## Y2GeB2 in Cmmm, No. 65
r2SCAN results
unit cell volume: 169.0 Å³
number of atoms in the cell: 10

## PbZrO2Se in P4/mmm
PBE results
unit cell volume (5 atoms): 96.43 Å³

## NbAlB4 in P6/mmm, No. 191
r2SCAN results
unit cell volume (6 atoms): 53.10 Å³

## MgV2O2F8 in C2/m, No. 12
rev-vdW-DF2 results
volume of the unit cell: 369.8 Å³
number of formula units Z: 2

## Kr in Fm-3m, No. 225
HSE06+D3 results
volume of the unit cell: 218.2 Å³
number of atoms in the cell: 4

## FeCoPtAu5 in Pmm2, No. 25
PBEsol results
volume of the unit cell: 123.4 Å³
number of formula units Z: 1

## HgZn2S2Te in Imm2, No. 44
PBEsol results
unit-cell volume (12 atoms): 283.3 Å³

## Lu2Zr2O7 pyrochlore
PBEsol results
unit cell volume: 1106 Å³
number of formula units Z: 8